| Compound | Space group | experiment | Functional | Remark | Formation energy per atom [eV/atom] |
|---|---|---|---|---|---|
| SrInSnH | P3m1 | - | HSE06 | - | -0.4 |
| tetragonal AgAu14Al | P4/mmm | - | r2SCAN | - | -0.1 |
| tetragonal Sc4Ga2N | I4/mmm | - | rVV10 | doubtful: it includes the strain energy of another functional's geometry | -0.9 |
| monoclinic RbTl3Ce2S6 | C2/m | - | r2SCAN+rVV10 | - | -1.4 |
| hexagonal Ca6FeCrN6 | P-6 | - | r2SCAN | - | -1.0 |
| tetragonal KCo2Ge2 | I4/mmm | - | r2SCAN | - | 0.0 |
| tetragonal Y2Pd2Au | P4/mbm | - | r2SCAN | - | -0.9 |
| orthorhombic ScTi2N2 | Immm | - | r2SCAN | - | -1.7 |
| hexagonal Ni2P | P-62m | formation enthalpy = -44 kcal/mol, or -0.636 eV/atom (298 K) | r2SCAN+rVV10 | - | -0.5 |
| tetragonal Mg4ScS5 | I4/mmm | - | r2SCAN | - | -1.7 |
| tetragonal Li2Pd5Sn | I4/mmm | - | r2SCAN | - | -0.5 |
| CaSr2RhO5 | Immm | - | PBEsol | - | -2.2 |